SrMg2N2 (space group P-3m1), +1.6% biaxial strain in the (0001) plane / PET-OMAD-S (machine-learned potential) / volume per atom: 15 A^3/atom